Calculated properties

According to DFT (r2SCAN), Sr2ZnAsN [P21/m] has a Cv (T = 50 K) of 38.5 J/(mol K), a Cv (T = 100 K) of 78.0 J/(mol K), a Cv (T = 200 K) of 105.5 J/(mol K), a Cv (T = 298 K) of 114.5 J/(mol K), a Cv (T = 600 K) of 122.0 J/(mol K) and a Cv (T = 1000 K) of 123.5 J/(mol K).